Computed values

Crystal	Space group	Case	Method	Remark	Result
Pb2RhF7	P21/c, no. 14	-	DFT (r2SCAN)	-	K/μ 3.07; compressional wave velocity 3.36 km/s; speed of sound (transverse waves) 1.60 km/s; average speed of sound 1.80 km/s; characteristic Debye temperature Θ 220 K; amorphous limit of the lattice thermal conductivity 0.61 W/(m K)
baddeleyite-type TaON	-	W replacing Ta	hybrid DFT (HSE06)	-	zero-phonon line (ZPL) for hole capture at q = 0 2.38 eV; Franck-Condon shift d_FC for capture of a hole by a center of charge 0 0.49 eV; average vibrational quantum for hole capture by a center of charge 0 83 meV; lower limit on the Huang–Rhys factor for hole capture by a center of charge 0 5.8; classical barrier for nonradiative hole capture in charge state 0 1.85 eV; luminescence band maximum for radiative capture of a hole by the defect with charge 0 1.89 eV
La2Si2O7	P1	-	hybrid DFT (HSE06)	-	calculated direct gap E_g^dir 6.18 eV; calculated E_g^SOC 6.16 eV
rocksalt AlP	-	-	MACE-MPA-0 (machine-learned potential)	-	polycrystalline shear modulus in the Voigt-Reuss-Hill approximation 51.36 GPa; Young's modulus (Voigt–Reuss–Hill average) 130.8 GPa; elastic tensor component C11 175.5 GPa; elastic tensor component C12 56.90 GPa; elastic tensor component C44 46.65 GPa; Hill-averaged Poisson ratio 0.274
Pt5TlSi	P4/mmm	-	DFT (r2SCAN)	-	perceptual lightness L* 82; CIELAB red-green coordinate a* -1; colour coordinate C* (CIELAB) 1
La2Ti2O7	C2/m	-	MACE-MPA-0 (machine-learned potential)	-	polycrystalline shear modulus in the Voigt-Reuss-Hill approximation 25.92 GPa; Young's modulus (Voigt–Reuss–Hill average) 71.31 GPa; Hill-averaged Poisson ratio 0.376; longitudinal sound speed in the polycrystalline material 5.486 km/s; polycrystalline shear wave velocity 2.447 km/s; Debye temperature (elastic) 320.1 K
amorphous Sc2O3	-	-	r2SCAN+rVV10	a learned potential made the glass	harmonic phonon specific heat at 500 K 0.811 J/g·K; harmonic phonon specific heat at 600 K 0.837 J/g·K
KVOBr3Cl	P1, no. 1	(001) in-plane biaxial strain of +1.5%, no out-of-plane cell relaxation	DFT (PBEsol)	doubtful	direction-averaged optical dielectric constant 4.761; static refractive index n(0) averaged over directions 2.182